DFT results

Task: estimate the DD-RSH-CAM result for Zr on Sr's site in SrZr(PO4)2 (space group P-1) (remark: further charges may be stable).
Answer: transition level above valence band (+2/+1) 5.31 eV, transition level below conduction band (+2/+1) 3.11 eV and transition level above valence band (+1/0) 7.20 eV

Task: estimate the r²SCAN+U result for MnIr2O4 (space group Fd-3m).
Answer: density 9.97 g/cm³

Task: estimate the r2SCAN meta-GGA result for Mg₃Pd₃In (space group R3̄m).
Answer: mean Bader basin volume (Mg) 6.5 Å³, mean Bader basin volume (Pd) 28.5 Å³ and mean Bader basin volume (In) 21.9 Å³

Task: estimate the HLE16 result for Na₂GeBr₂Cl₂ (space group Cmmm) (+3% uniaxial strain along [010]).
Answer: calculated band gap 3.7 eV

Q: What does r2SCAN meta-GGA give for CsMgSbBr₆ (space group P312)?
A: The static dielectric constant is 9.

Task: estimate the r²SCAN + spin-orbit coupling result for Cu2CdSiTe2Se2 (space group Fmm2) (remark: The undoped crystal's own electrons and holes change the coefficient by 10 μV/K or more up to 10¹⁸ per cm³ at 600 K and up to 10¹⁹ at 900 K, and the second set's often at heavier doping and lower temperature too. Those values, of which some even have their sign reversed, hang on the gap, and on giving electrons and holes the same relaxation time. r2SCAN usually makes a gap too narrow. HSE06 gives these bands a gap of 1.08 eV).
Answer: undoped Seebeck coefficient (a, 300 K) -260 μV/K, undoped Seebeck coefficient (a, 600 K) -181 μV/K, undoped Seebeck coefficient (a, 900 K) -137 μV/K, undoped Seebeck coefficient (b, 300 K) -816 μV/K, undoped Seebeck coefficient (b, 600 K) -434 μV/K and undoped Seebeck coefficient (b, 900 K) -293 μV/K

Task: estimate the r2SCAN meta-GGA result for LaNi₃B (space group Imma).
Answer: formation energy -0.4 eV per atom

Task: estimate the r2SCAN meta-GGA result for Tl₄UO₅ (space group I4/m).
Answer: nearest neighbours (U–O) 2.05 Å and nearest neighbours (Tl–O) 2.50 Å

Q: What does r2SCAN meta-GGA give for Sr₂Mg₃Cu₂ (space group C2/m)?
A: The elastic constant (C11) is 48.4 GPa, the elastic constant (C12) is 25.9 GPa, the elastic constant (C13) is 18.3 GPa, the elastic constant (C22) is 57.1 GPa, the elastic constant (C23) is 32.8 GPa and the elastic constant (C33) is 57.0 GPa.

Q: What does r2SCAN meta-GGA give for the (010) surface of Ru7IrO16 (space group Immm)?
A: The work function is 5.7 eV.

Q: What does r²SCAN+U give for Li₂CoFeO₄ (space group C2/c)?
A: The Curie Weiss temperature is 121 K.

Task: estimate the r²SCAN+rVV10 shifted to the HSE06 gap result for LuPS4 (space group P21/c).
Answer: refractive index at 589 nm (nearly perpendicular to the bc plane) 2.32, refractive index at 589 nm (along b) 2.40 and refractive index at 589 nm (at 5° from c) 2.49